Ba3Zn2P4 (C2/m) | GGA-PBEsol | shear modulus (Hill average) 32.15 GPa | Young's modulus (Hill average) 79.72 GPa | Poisson's ratio (Hill average) 0.240 | longitudinal speed of sound in a polycrystal 4.352 km/s | transverse speed of sound in a polycrystal 2.546 km/s | elastic Debye temperature 288.3 K